DFT results

Crystal & Symmetry & Functional & Remark & Result \\
\hline
layered perovskite Sr₂MoO₄ & I4/mmm & r2SCAN & - & unit cell volume (Z = 2) 198.4 Å³ \\
orthorhombic MnNiGe & Pnma & PBE & - & unit cell volume 156.2 Å³; number of formula units Z 4; volume per atom 13.02 Å³ \\
tetragonal MgCoGa & P4/nmm & r2SCAN & - & unit cell volume 89.22 Å³; number of atoms in the cell 6 \\
orthorhombic ScIn₂ & Cmmm & r2SCAN & - & unit cell volume 270.8 Å³; number of atoms in the cell 12 \\
elpasolite K₂LiAlF₆ & - & r2SCAN & - & unit cell volume 477.6 Å³; number of formula units Z 4; volume per atom 11.94 Å³ \\
orthorhombic ordered ZrFe₄Si₀.₅Ge₁.₅ & Amm2 & HISS & doubtful: the cell isn't fully relaxed & unit cell volume (28 atoms) 419.3 Å³ \\
HoTe3 & Cmcm & r2SCAN+D4 & - & unit cell volume (16 atoms) 477.1 Å³; volume per atom 29.82 Å³ \\
NbW4 & I4/mmm & r2SCAN & - & unit cell volume 163.2 Å³; number of atoms in the cell 10; volume per atom 16.32 Å³ \\